{"compound": "LiVI4", "space_group": "P-1, no. 2", "method": "r2SCAN+U+rVV10", "m_h* (∥ layers) [m0]": 0.98, "m_dh* [m0]": 2.0, "effective valence band density of states (300 K) [per cm³]": 6.9e+19, "energy separation to the next valence band of the same spin [eV]": 0.01, "depth of the opposite-spin valence-band top below the VBM [eV]": 0.07}